Calculated properties

formula, symmetry, case, theory, remark, result
indium gallium selenide InGaSe₃, Cmc2₁, -, r2SCAN+rVV10, -, elastic constant C11 96.9 GPa; elastic constant C12 19.7 GPa; elastic constant C13 26.8 GPa; elastic constant C22 37.9 GPa; elastic constant C23 10.9 GPa; elastic constant C33 108 GPa
Dy-Co-Ga compound DyCoGa₅, P4/mmm, -, r²SCAN, -, wavelength of the dip in R(λ) 620 nm; dip reflectance 51 %
rubidium silver rhodium hydride Rb₂AgRhH₆, P3̄m1, -, r²SCAN, -, average electronic part of the relative permittivity 3.411; orientationally averaged refractive index in the long-wavelength limit 1.847; refractive index difference ne − no 0.386
Ga₅P₄Sb, Imm2, -, PET-MAD-S 1.6 (machine-learned potential), -, cell volume per atom 21.7 Å³/atom
La-Rh-Ir compound La₅RhIr₂, Cmcm, -, r²SCAN, -, N(EF) with SOC 0.64 per eV per atom; cohesive energy including spin-orbit coupling 5.29 eV/atom
CsMnGaF7, C2, -, r2SCAN+U, -, modulus of elasticity in shear 29 GPa; modulus of elasticity in tension 72 GPa
Ba-Ni-Ag compound Ba₈Ni₂Ag, C2/m, -, r²SCAN, -, ΔEf 0.04 eV/atom
tungsten titanium molybdenum telluride W₂TiMoTe₈, P6̄m2, under uniaxial strain of -1.5% in the [112̄0] direction, r2SCAN+rVV10, without LO-TO splitting, highest optical phonon frequency at Γ 296 1/cm
PtOF2, Pca21, F on O's site, r2SCAN+rVV10 with HSE06 band edges, -, number of singly occupied orbitals in the +1 charge state 0.00; number of singly occupied orbitals in the 0 charge state 1
barium strontium silicide BaSrSi₂, Amm2, -, r²SCAN, "metallic, and in good metals electrons carry most of the heat", electronic thermal conductivity from the Wiedemann–Franz law at 300 K 14 W/(m K); B/G 1.49; longitudinal wave velocity 4.39 km s⁻¹; transverse speed of sound 2.61 km s⁻¹; average sound velocity 2.89 km s⁻¹; Debye temperature (ΘD) 278 K; minimum lattice thermal conductivity κ_min 0.56 W/(m K)
TiAsSe, Immm, -, r²SCAN, -, shortest As–As bond length 2.47 Å; shortest Ti–Se distance 2.61 Å
Fm3̄m LaH₂(111) on Fm3̄m SrF₂(111), -, -, r2SCAN+rVV10 with HSE06 band edges, this method failed a lab check: a barrier's change between two metals on one substrate, Schottky barrier height for electrons 1.42 eV; Schottky barrier height for holes 7.65 eV
Sb4S2SeTe3, Cm, "sheet, 2 layers", r2SCAN+D3(BJ), -, nearest-neighbor distance averaged over all atoms 2.788 Å; thickness d from the bottommost to the topmost atom 17.16 Å; average interlayer spacing 9.982 Å
CuFeCl₃Br, P1, -, r²SCAN, -, maximum site-projected spin moment 3.783 μ_B
ZrMoSe₂Te₂, P2/m, -, r2SCAN+rVV10, -, compression modulus 11 GPa
C₁₄H₁₆N₂OS, P2₁, -, r2SCAN+rVV10 shifted to the HSE06 gap, -, static index of refraction (electronic only) 1.78; high-frequency dielectric constant 3.15; optical constant n at 589 nm 1.83; long-wavelength Δn 0.160; birefringence (λ = 589 nm) 0.209; Abbe number Vd 16